| Crystal | Symmetry | Case | Functional | Remark | Result |
|---|---|---|---|---|---|
| HfTi$_{4}$NbN$_{6}$ | Pm, No. 6 | neutral B at an interstitial site (B$_{\mathrm{i}}$), 24-atom supercell | r²SCAN | - | maximum change in position of a host atom 0.448 Å |
| Y2AuAl | Amm2 | - | r²SCAN | - | unscreened plasma energy of the conduction electrons 3.29 eV; smallest principal Drude plasma energy ħω_p 2.28 eV; position of the lowest plasmon resonance 12.72 eV; localised surface plasmon Q factor (−ε$_{1}$/ε$_{2}$) for 633 nm light 0.41; solar absorptance α$_{s}$ (opaque) 42 %; visible light transmittance of a 10 nm film 37 % |
| BaTi$_{2}$O$_{5}$ (BT2) | Pnma, No. 62 | K substitutional on Ba (K$_{\mathrm{Ba}}$), growth conditions giving the lowest defect formation energy | r2SCAN with HSE06 band edges | further charges may be stable | formation energy at the VBM for charge state -1 2.79 eV |
| α-TiCr$_{2}$ | - | dilute In solute | r²SCAN | - | dilute heat of solution of In 1.21 eV; enthalpy of solution of In at saturation 2.00 eV; V(cell with one In solute) − V(pristine cell) 2.6 Å^3 |
| YPd$_{2}$Al(10-11) surface | P6$_{3}$/mmc, No. 194 | terminated by a half-occupied layer of Al, with Y beneath | r²SCAN | - | surface energy σ 1.55 J/m^2 |
| Mg$_{2}$CoSn$_{2}$ | P2$_{1}$/m, No. 11 | - | r²SCAN | - | DOS at the Fermi level 0.43 per eV per atom |
| scheelite-type yttrium vanadate | - | Y on the vanadium site (Y$_{\mathrm{V}}$) | DD-RSH-CAM | - | E(+2/-1) - E$_{VBM}$ 2.10 eV; E$_{CBM}$ - E(+2/-1) 3.61 eV; E(-1/-2) - E$_{VBM}$ 2.61 eV; E$_{CBM}$ - E(-1/-2) 3.10 eV |
| TiGa$_{2}$Al$_{3}$ | P-4m2, No. 115 | - | SevenNet-0 (machine-learned potential) | - | softest optical mode frequency at q = 0 (negative if unstable) 62.65 cm⁻¹ |
| In$_{2}$MoO$_{6}$ | P4$_{2}$/mnm, No. 136 | - | r²SCAN | - | dimensionless Fröhlich coupling strength for electrons 1.74; electron polaron binding energy 135 meV; polaronic electron mass 0.97 m_e; Fröhlich coupling constant α for holes 2.89; E$_{bind}$ of the hole polaron 230 meV; polaronic hole mass 3.8 m_e |
| Ni$_{5}$O$_{6}$ | C2/m, No. 12 | - | r2SCAN+U | - | mean net atomic charge of Ni from Bader analysis 1.37 e; mean net atomic charge of O from Bader analysis -1.14 e |
| BeCdSi2As4 | I-4 | - | HSE06+SOC | - | σ/τ (undoped, 900 K) 0.00026 ×10¹⁸ per Ω m s |
| TiCu$_{2}$Al | P2/m, No. 10 | neutral missing Ti atom (V$_{\mathrm{Ti}}$), 36-atom supercell, referenced to the pure elements | r²SCAN | - | E$_{f}$ 0.99 eV |